DFT-PBEsol gives Li2Sr2Ge3 [Cmcm] a unit cell volume (28 atoms) of 635.0 Å³.

DFT-r2SCAN predicts that Pt2Cl5F3 [Cm] has a unit cell volume (20 atoms) of 389.1 Å³ and a volume per atom of 19.46 Å³.

PET-OMAD-S (machine-learned potential) predicts that Ca2PtAu5Al4 [Cmmm] has a unit cell volume of 450.6 Å³ and a number of atoms in the cell of 24.

MACE-MPA-0 (machine-learned potential) predicts that LaPdNiP2 [I-4m2] has a unit cell volume of 165.3 Å³, a number of atoms in the cell of 10 and a volume per atom of 16.53 Å³.

r²SCAN+rVV10 gives ZnPtCl6 [C2] a unit cell volume (Z = 2) of 366.4 Å³.

MACE-MPA-0 (machine-learned potential) predicts that Sn3Si3N8 [Cc] has a unit cell volume of 765.9 Å³ and a number of formula units Z of 4.

r²SCAN+rVV10 predicts that RbNbOBr4 [C2] has a unit cell volume (14 atoms) of 393.0 Å³ and a volume per atom of 28.07 Å³.

PET-OMat-S (machine-learned potential) gives CaAgCuSi2 [F222] a unit cell volume (Z = 4) of 357.5 Å³.

r²SCAN+rVV10 predicts that La4PTe3 [I4/mmm] has a unit cell volume of 516.6 Å³ and a number of formula units Z of 2.

DFT (LDA) predicts that α-TiO has a unit cell volume (Z = 10) of 203.8 Å³ and a volume per atom of 10.19 Å³.

DFT (LDA) predicts that Ga2AlPAs2 [P3m1] has a unit cell volume (6 atoms) of 128.6 Å³.

r²SCAN+rVV10 predicts that GaGeSbTe4 [I-4] has a unit cell volume of 441.3 Å³ and a number of atoms in the cell of 14.